We ran r2SCAN with HSE06 band edges on a missing Ba atom in Ba2NdSbO6 (space group R-3) (in the growth that favours it most) and found that its formation energy with Fermi level at valence band top (charge +2) is 3.48 eV, its formation energy with Fermi level at valence band top (charge +1) is 3.16 eV, its formation energy with Fermi level at valence band top (charge -1) is 4.59 eV and its formation energy with Fermi level at valence band top (charge -2) is 5.64 eV.
We ran DFT-r2SCAN on the (100) surface of IrSb2 (space group P21/c) (ending in Sb over Ir) and found that its tensile surface stress averaged over directions is 0.3 N/m.
When the (100) face of Fr2AgAuCl6 (space group I4/mmm) (10.9 Å film) is calculated with DFT-PBEsol, the surface ionization energy is 6.2 eV.
When CsLaIr4Ge2Si2 (space group P4mm) is calculated with DFT-r2SCAN, the formation energy is -0.7 eV per atom.
When Pm-3m YbIn(100) on F-43m BeTe(100) is calculated with r2SCAN+rVV10 (remark: this method failed a lab check: work of separation), the work of separation is 1.45 J/m².
When a neutral missing Cu atom in IrCu2Al4 (space group Cmmm) (28-atom cell, from the pure elements) is calculated with DFT-r2SCAN, the formation energy is 0.9 eV.
We ran DFT-r2SCAN on YPdTeO6 (space group P-31c) and found that its nearest neighbours (Te–O) is 1.93 Å, its nearest neighbours (Pd–O) is 2.10 Å and its nearest neighbours (Y–O) is 2.29 Å.
When La8Te4SeS3 (space group R-3m) is calculated with r2SCAN+rVV10, the interband ε2 (0.5 eV) is 89, the interband ε2 (0.75 eV) is 32, the interband ε2 (1 eV) is 30, the interband ε2 (1.25 eV) is 14, the interband ε2 (1.5 eV) is 6.7 and the interband ε2 (2 eV) is 2.8.
When Sc5Ge4 (space group Pnma) is calculated with DFT-PBEsol, the plasma energy is 1.7 eV, the root mean square Fermi speed is 0.20 ×10⁶ m/s, the states of both spins at Fermi level is 0.54 per eV per atom, the electron phonon coupling lambda is 0.41, the transport electron phonon coupling is 0.40 and the phonon energy below which half of the transport coupling lies is 16 meV.
When Mg2B2O5 (space group P1) is calculated with DFT-r2SCAN, the electrons per atom (filled shells, B 2p) is 1.1, the band centre from the valence band top (filled shells, B 2p) is -4.85 eV, the electrons per atom (filled shells, O 2p) is 5.2 and the band centre from the valence band top (filled shells, O 2p) is -2.92 eV.
We ran DFT-r2SCAN on Ni3Ir2Pt2 (space group C2/m) and found that its shear modulus is 106 GPa, its Young's modulus is 280 GPa, its Poisson ratio is 0.32, its density is 17.1 g/cm³, its hydrostatic bulk modulus is 253 GPa and its universal anisotropy index is 0.71.
We ran HSE06 + spin-orbit coupling on Zn0.625Mg0.375S0.5625Se0.4375/GaAs on GaAs(110) (remark: this method failed a lab check: barrier for electrons) and found that its electron barrier from the first layer into the second is -0.128 eV.
We ran HSE06 + spin-orbit coupling on holes in AgAlSiTe4 (space group I-4) and found that its Seebeck coefficient at 300 K (doping 1e+18 per cm³) is 409 μV/K, its Seebeck coefficient at 300 K (doping 1e+19 per cm³) is 234 μV/K, its Seebeck coefficient at 300 K (doping 1e+20 per cm³) is 123 μV/K and its Seebeck coefficient at 300 K (doping 1e+21 per cm³) is 56 μV/K.
We ran DFT-PBEsol on RbSnInBr4Cl2 (space group C2) (-0.8% biaxial strain in the (001) plane) and found that its energy relative to the unstrained cell is 0.331 meV/atom and its mean in-plane stress, positive in tension is -0.182 GPa.
When BaPdSb (space group I41md) is calculated with r2SCAN+rVV10, the electrons per atom (filled shells, Sb 5p) is 4.2 and the band centre from the Fermi level (filled shells, Sb 5p) is -2.18 eV.
When LaPd4As2 (space group P42/mnm) is calculated with DFT-r2SCAN, the colour CIELAB (L*) is 76, the colour CIELAB (a*) is 2, the colour CIELAB (b*) is 4 and the colour CIELAB (C*) is 4.
When 1T-NbSe2 (space group P-3m1) (+3.6% shear strain between [11-20] and [0001]) is calculated with HSE06+D3(BJ), the lowest optical phonon at the zone centre (negative if imaginary) is 158.4 cm⁻¹.
We ran DFT-HSE06 on K3AgNi2Cl9 (space group P-3m1) and found that its sizes of the largest moments within atomic spheres (Ni) is 1.61 μB and its sizes of the largest moments within atomic spheres (Ag) is 0.26 μB.
When Pb2MgReO6 (space group Fm-3m) is calculated with DFT-r2SCAN, the net magnetic moment is 0.1 μB per atom.
When the (0001) face of rhombohedral diantimony triselenide (space group R-3m) (Se-terminated, with Sb beneath) is calculated with r2SCAN+rVV10, the outer atoms move out from slab middle (Se) is -0.01 Å.
We ran DFT-r2SCAN on the (111) face of Ba2SmReO6 (space group Fm-3m) (Ba-terminated, with 3 O beneath and, on the other side, Sm-terminated, with Ba beneath) and found that its mean surface energy is 1.28 J/m² and its mean tensile surface stress averaged over directions is 1.6 N/m.
We ran DFT-r2SCAN on YRh2Sb (space group P21/m) and found that its states at the Fermi level is 0.45 per eV per atom.
We ran DFT-r2SCAN on Mn2CoPo3 (space group P63/mmc) and found that its largest atomic moment is 4.40 μB, its magnetisation is 0.85 T, its size of the spin polarisation at Fermi level is 96 % and its lead of parallel spins over the best other order is 22 meV per magnetic atom.
We ran r2SCAN+U on Tl2NiO4 (space group Ima2) and found that its energy above hull is 172 meV/atom, its density is 9.05 g/cm³ and its formation energy with spin-orbit coupling is -0.776 eV/atom.